Calculated properties

Calculations on Ge1 Mn1 Sr1 (space group P4/nmm, tetragonal) with r²SCAN yield a magnetic moment of 0.00 μB/atom. With r²SCAN, we obtain for La1 Si1 Zr1 (space group P4/nmm, tetragonal) a magnetic moment of 0.10 μB/atom. With r²SCAN+rVV10, we obtain for K1 Te2 Y1 (space group R$\bar{3}$m, rhombohedral) a magnetic moment of 0.00 μB/atom. With r²SCAN+rVV10, we obtain for Be1 C2 Ca1 O6 (space group C2, monoclinic) a magnetic moment of 0.00 μB/atom. Calculations on C1 Ir2 Y2 (space group Pmmm, orthorhombic) with r²SCAN+rVV10 yield a magnetic moment of 0.00 μB/atom. With r²SCAN, we obtain for CsBrF (space group P4/mmm) a magnetic moment of 0.00 μB/atom. With HSE, we obtain for α-eucryptite (LiAlSiO$_4$) (space group R3, rhombohedral) a magnetic moment of 0.00 μB/atom. Calculations on Ag3Au2Cd (space group P-62m) with r²SCAN yield a magnetic moment of 0.00 μB/atom.